Simulation summary

Sc6AsP2Te3 (C2/m) was studied in r2SCAN, where its density of states at the Fermi level equals 0.46 per eV per atom.